With r2SCAN+U, we obtain for VSbO4 (Cmcm) a magnetization M of 0.00 Bohr magnetons per atom.